Calculated properties

With r2SCAN, we obtain for Cs3RbAu2P2 (space group Pm) an effective mass of electrons of 0.42 m_e. With TASK, we obtain for Cu2ZnSiS2Te2 (space group Fmm2) an effective mass of electrons of 0.34 m_e. Calculations on SmMn(SeO3)2Cl (space group P-1, No. 2) with r²SCAN+U yield an effective mass of electrons of 3.80 m_e. Calculations on Cs2CaS2 (space group Ibam, No. 72) with LDA yield an effective mass of electrons of 0.32 m_e. Calculations on Cd2Zn3S4Se (space group Imm2, No. 44) with HISS yield an effective mass of electrons of 0.19 m_e. Calculations on YNbO4 (yttrium niobate) (space group P2/c, No. 13) with r2SCAN yield an effective mass of electrons of 1.99 m_e. With r2SCAN, we obtain for Cd4ZnSe2S3 (space group P1, No. 1) an effective mass of electrons of 0.13 m_e. Calculations on GaPuCl5 (space group C2/c) with r²SCAN+rVV10 yield an effective mass of electrons of 1.20 m_e.